First-principles data

According to DFT-r2SCAN, Ca2SiN2 [P42/mbc] has a volume of the conventional unit cell of 602.0 Å³, a number of formula units Z of 8 and a volume per atom of 15.05 Å³.